DFT results

Sr₂AgZn₄Ga₃ in P-4m2 | r2SCAN meta-GGA | interband contribution to ε2 at 0.5 eV 86 | interband contribution to ε2 at 0.75 eV 43 | interband contribution to ε2 at 1 eV 30 | interband contribution to ε2 at 1.25 eV 22 | interband contribution to ε2 at 1.5 eV 20 | interband contribution to ε2 at 2 eV 19
ZrPd2 in I4/mmm | r2SCAN meta-GGA | interband contribution to ε2 at 0.5 eV 29 | interband contribution to ε2 at 0.75 eV 34 | interband contribution to ε2 at 1 eV 29 | interband contribution to ε2 at 1.25 eV 13 | interband contribution to ε2 at 1.5 eV 8.3 | interband contribution to ε2 at 2 eV 9.5
Cu₆Au in R-3m | r2SCAN meta-GGA | interband contribution to ε2 at 0.5 eV 38 | interband contribution to ε2 at 0.75 eV 9.8 | interband contribution to ε2 at 1 eV 4.0 | interband contribution to ε2 at 1.25 eV 2.1 | interband contribution to ε2 at 1.5 eV 2.7 | interband contribution to ε2 at 2 eV 7.0
Sr₃Ni₇B₂ in R-3m | r2SCAN meta-GGA | interband contribution to ε2 at 3 eV 10 | interband contribution to ε2 at 5 eV 6.7
Sc2MgPd4Al in R-3m | r2SCAN meta-GGA | interband contribution to ε2 at 3 eV 7.7 | interband contribution to ε2 at 5 eV 8.5
CaRh₆P₄ in P-6m2 | r2SCAN meta-GGA | interband contribution to ε2 at 0.5 eV 41 | interband contribution to ε2 at 0.75 eV 36 | interband contribution to ε2 at 1 eV 18 | interband contribution to ε2 at 1.25 eV 17 | interband contribution to ε2 at 1.5 eV 20 | interband contribution to ε2 at 2 eV 21
Nb₁₅Ru in Pm-3m | r2SCAN meta-GGA | interband contribution to ε2 at 0.5 eV 72 | interband contribution to ε2 at 0.75 eV 32 | interband contribution to ε2 at 1 eV 19 | interband contribution to ε2 at 1.25 eV 20 | interband contribution to ε2 at 1.5 eV 26 | interband contribution to ε2 at 2 eV 26
Ba2MgAu3Sn4 in P-4m2 | r2SCAN meta-GGA | interband contribution to ε2 at 0.5 eV 60 | interband contribution to ε2 at 0.75 eV 27 | interband contribution to ε2 at 1 eV 19 | interband contribution to ε2 at 1.25 eV 16 | interband contribution to ε2 at 1.5 eV 13 | interband contribution to ε2 at 2 eV 14